Ag2CuBr2Cl (space group Cmc2_1) by r2SCAN+rVV10 shifted to the HSE06 gap → theoretical blueshift of the absorption onset from the bandgap 0.20 eV, direct absorption onset at α = 10 μm⁻¹ 3.92 eV, linear absorption coefficient (direct transitions, 589 nm) 2.6 per μm, ideal solar cell efficiency for a 0.5 μm thick absorber with direct absorption only 19.3 %
CsSbO2 (space group C2/c) by HSE06+BSE → binding energy of the first direct exciton 0.951 eV
ThGeS (space group I4/mmm) by r2SCAN + spin-orbit coupling (remark: The undoped crystal's own electrons and holes change the coefficient by 10 μV/K or more up to 10²¹ per cm³ at 300 K, up to 10²¹ at 600 K and up to 10²¹ at 900 K, and the second set's often at heavier doping and lower temperature too. Those values hang on the overlap, and on giving electrons and holes the same relaxation time. r2SCAN can close a real gap. HSE06 gives these bands no gap) → σ/τ at zero doping and T = 300 K 380 ×10¹⁸ per Ω m s, σ/τ at zero doping and T = 600 K 350 ×10¹⁸ per Ω m s, σ/τ at zero doping and T = 900 K 340 ×10¹⁸ per Ω m s
MgGeP2 (space group I-42d), at 1.5 gigapascals by MACE-MPA-0 (machine-learned potential) → lowest Γ-point phonon frequency excluding acoustic modes (imaginary reported as negative) 102.8 1/cm